## WLa₂O₆ (P2/c, no. 13)
r²SCAN results
unit cell volume (36 atoms): 514.4 Å³

## WLa₆O₁₂ (R3̄, no. 148)
r²SCAN results
volume of the unit cell (hexagonal axes, Z = 3): 913.7 Å³

## Sr2MnZnO2Se2 (Cm)
PBEsol results
volume of the conventional unit cell: 323.7 Å³
number of atoms in the cell: 16
volume per atom: 20.23 Å³

## Al₂S₂Te (I4₁md, no. 109)
PET-OMAD-S+D3(BJ) (machine-learned potential) results
volume of the unit cell: 467.5 Å³
number of atoms in the cell: 20

## BaAs₂ (P6/mmm, no. 191)
PBEsol results
cell volume V: 82.90 Å³
number of atoms in the cell: 3

## ScBiO₂ (P1̄, no. 2)
r2SCAN+rVV10 results
unit cell volume (Z = 18): 1190 Å³

## ordered Sn₀.₅Ge₀.₅Se (Pm, no. 6)
PET-OMat-S (machine-learned potential) results
volume of the conventional unit cell: 106.3 Å³
number of atoms in the cell: 4
volume per atom: 26.58 Å³

## In2Ga2AlP5 (Cm)
PET-OMat-S (machine-learned potential) results
unit cell volume (20 atoms): 458.6 Å³

## RbPt2Se3 (R-3m)
PBEsol results
unit cell volume (hexagonal axes): 956.1 Å³
number of atoms in the cell: 36
volume per atom: 26.56 Å³

## Lu₂Ba₃O₅Cl₂ (I4/mmm, no. 139)
r²SCAN results
unit cell volume (24 atoms): 469.4 Å³

## WMoMn2 (Fm-3m)
r²SCAN results
conventional cell volume (16 atoms): 224.2 Å³
volume per atom: 14.01 Å³

## MoTiCa₂O₆ (I4/m, no. 87)
PET-OMat-S (machine-learned potential) results
volume of the unit cell: 240.2 Å³
number of atoms in the cell: 20

## SnNb2O6 (C2/c)
PBEsol results
cell volume V (Z = 4): 460.6 Å³

## Na3LiO2 (P-4m2)
BLYP results
unit-cell volume: 79.85 Å³
number of formula units Z: 1

## Cs2LiLaI6 (Fm-3m)
r²SCAN results
unit-cell volume (Z = 4): 1836 Å³

## MoW₂TaP₄ (Amm2, no. 38)
HSE12s results
unit cell volume: 231.2 Å³
number of formula units Z: 2

## Cu₅Ta₃ (Cmmm, no. 65)
PET-OMat-S (machine-learned potential) results
remark: doubtful: it relaxed to a cell whose proportions differ from the given one's by over 8%
unit cell volume (Z = 2): 230.5 Å³

## NiPd₂V (P4/mmm, no. 123)
r²SCAN results
cell volume V: 53.20 Å³
number of formula units Z: 1

## GaNi₂Hf₂Sb (I4̄2d, no. 122)
PBEsol results
volume of the conventional unit cell (Z = 4): 417.2 Å³

## NiLaAs (P6₃/mmc, no. 194)
PBEsol results
unit cell volume: 119.2 Å³
number of formula units Z: 2

## Sn6Te5S (C2/m)
r2SCAN+rVV10 results
unit-cell volume (24 atoms): 729.1 Å³

## Pb₃Ge₂Se₂Te₃ (Imm2, no. 44)
r²SCAN results
unit-cell volume (20 atoms): 611.6 Å³

## ZnNi₁₂Fe₃ (P4/mmm, no. 123)
r²SCAN results
unit cell volume (Z = 1): 173.9 Å³

## ZnPt₅ (P4/mmm, no. 123)
r²SCAN results
volume of the unit cell (6 atoms): 89.54 Å³
volume per atom: 14.92 Å³

## BiAs₅Sb₂Se₄Te₈ (Pm, no. 6)
rev-vdW-DF2 results
unit cell volume: 563.1 Å³
number of formula units Z: 1

## InLiO (P-42m)
r²SCAN results
unit cell volume: 197.4 Å³
number of atoms in the cell: 12
volume per atom: 16.45 Å³

## hexagonal GaPtMn
r²SCAN results
unit-cell volume: 90.66 Å³
number of formula units Z: 2

## Cs2HfO3 (Cmcm)
r²SCAN results
unit cell volume: 516.7 Å³
number of formula units Z: 4

## SiO2 (Fddd)
PET-OMAD-S+D3(BJ) (machine-learned potential) results
unit cell volume (48 atoms): 658.1 Å³

## cubic yttria
MACE-MPA-0 (machine-learned potential) results
unit cell volume: 1226 Å³
number of formula units Z: 16

## ScY₂MgAs (P4/mmm, no. 123)
r²SCAN results
unit cell volume (Z = 1): 149.9 Å³
volume per atom: 29.97 Å³

## Pd3Au (Cmmm)
TM results
volume of the unit cell: 122.4 Å³
number of formula units Z: 2
volume per atom: 15.30 Å³